Calculated properties

Crystal; Symmetry; Method; Remark; Result
Al4Si; I4/m; DFT-PBEsol; -; "unit cell volume 156.5 Å³; number of formula units Z 2"
rock-salt TiC; Fm-3m; DFT-PBE; -; unit cell volume (Z = 4) 81.42 Å³
Pb2ZrTiO6; P4mm; MACE-MPA-0 (machine-learned potential); doubtful: it relaxed to a cell whose proportions differ from the given one's by over 8%; "volume of the unit cell 146.8 Å³; number of atoms in the cell 10; volume per atom 14.68 Å³"
barium nickel pyrophosphate (BaNiP2O7); Pnma; r2SCAN+rVV10; -; "unit cell volume (44 atoms) 585.2 Å³; volume per atom 13.30 Å³"
NbTiHfN3; Imm2; vdW-DF-C09; -; cell volume V (Z = 2) 126.9 Å³
Ga2In3P4Sb; Cm; DFT-PBEsol; -; "unit cell volume (20 atoms) 496.0 Å³; volume per atom 24.80 Å³"
ScRuMoO6; P-421m; DFT-r2SCAN; -; volume of the conventional unit cell (Z = 4) 403.6 Å³
Ga5In3C6; Pm; PET-MAD-S 1.6 (machine-learned potential); -; "unit cell volume 203.1 Å³; number of formula units Z 1"
Ca2HfO4; Pbca; DFT-HSE06; -; unit cell volume (28 atoms) 385.8 Å³
Cu3K2RbAs2; R-3m; DFT-PBEsol; -; conventional cell volume (hexagonal axes, 24 atoms) 581.7 Å³
AuNiNb6; Pm-3; BLYP; -; "cell volume V 143.8 Å³; number of formula units Z 1; volume per atom 17.97 Å³"
NiRaCl6; R-3m; r2SCANh; -; unit cell volume (hexagonal axes, Z = 3) 602.1 Å³
NiNbSi; F-43m; DFT (LDA); -; "unit-cell volume 172.6 Å³; number of formula units Z 4"
Bi12Rh3Fe; R-3; r2SCAN+rVV10; -; "unit cell volume (hexagonal axes) 1344 Å³; number of formula units Z 3; volume per atom 28.01 Å³"
ZnLa2N2; I4/mmm; optB86b-vdW; -; cell volume V (Z = 2) 178.8 Å³
SnCuPd2; P-6m2; PET-OMat-S (machine-learned potential); -; unit cell volume (4 atoms) 73.32 Å³
Pu2NiSrN4; Cmcm; DFT-r2SCAN; -; cell volume (32 atoms) 463.0 Å³
MnBaCs2Br6; P-3m1; DFT-HSE06; -; "unit cell volume 432.5 Å³; number of atoms in the cell 10; volume per atom 43.25 Å³"
K2ClBr; R-3m; PET-OMAD-S (machine-learned potential); -; conventional cell volume (hexagonal axes, 12 atoms) 392.2 Å³
SmKSe2; R-3m; DFT-HSE06; -; conventional cell volume (hexagonal axes, 12 atoms) 374.7 Å³
chromium germanium telluride (CrGeTe3); R-3; rev-vdW-DF2; -; "unit cell volume (hexagonal axes) 835.2 Å³; number of formula units Z 6"
Fe2GeI8; C2/m; r2SCAN+U+rVV10; -; "unit-cell volume (22 atoms) 856.9 Å³; volume per atom 38.95 Å³"
BaCaSiS4; P21/m; r2SCAN+rVV10; -; "unit cell volume 342.2 Å³; number of formula units Z 2; volume per atom 24.44 Å³"
Bi4Pb7Se13; C2/m; optB88-vdW; -; "cell volume V 1440 Å³; number of formula units Z 2; volume per atom 30.01 Å³"